DFT results

Task: estimate the HSE06 hybrid DFT result for a (110)-oriented SmBS3 surface [Pna21] (B-terminated, with 2 S beneath, from the bulk band edges) (remark: 4f levels left out).
Answer: surface ionization potential 6.98 eV

Task: estimate the r2SCAN+rVV10 result for the (100) surface plane of potassium cadmium oxide K2CdO2 [Pbcn].
Answer: surface ionization potential 3.02 eV

Q: What does HSE06 hybrid DFT give for the (010) surface plane of lithium aluminum gallium oxide Li3AlGa2O6 [Cm] (9.2-Å-thick slab)?
A: The surface ionization potential is 7.04 eV.

Q: What does r2SCAN+rVV10 give for a (111)-oriented antifluorite Mg2Ge surface?
A: The surface ionization potential is 3.35 eV.

Q: What does r2SCAN+rVV10 give for a (40-1)-oriented Sn2TeSe6 surface [C2/m] (Se-terminated, with Te beneath, from the bulk band edges)?
A: The surface ionization potential is 5.52 eV.

Task: estimate the DFT-LDA result for a (11-20)-oriented ordered Cd0.75Hg0.25Te surface [P3m1] (9.2-Å-thick slab).
Answer: surface ionization potential 5.53 eV

Task: estimate the r2SCAN meta-GGA result for the (010) surface of CsKC2 [Pnma] (11.7 Å film).
Answer: surface ionization potential 3.56 eV

Q: What does HSE06 hybrid DFT give for a (10-11)-oriented Cu3NbTe3Se surface [R3m] (terminated by a half layer of Cu, with Te beneath, from the bulk band edges)?
A: The surface ionization potential is 4.76 eV.